r²SCAN run on intermetallic Nb₄FeCo (space group I422, No. 97) finished: Bader partial charge averaged over Nb sites = 0.55 e, Bader partial charge averaged over Fe sites = -0.97 e, Bader partial charge averaged over Co sites = -1.22 e